First-principles data

* Ca₅Ge₂N₆ (C2/m), point defect V(Ge)⁰, Ge-rich chemical potentials, position 4i, (x, y, z) = (0.34, 0, 0.92): DFT-r2SCAN ΔM_tot 0.0 μB
* C₃H₉F₆N₃O₂V₂ (P222₁), point defect Vac(O)⁰, in the oxygen-rich limit: r²SCAN+U+rVV10 ΔM_tot 2 μB
* cubic nickel oxide, point defect V(Ni)⁰, in the nickel-rich limit: r²SCAN+U ΔM_tot 0.0 μB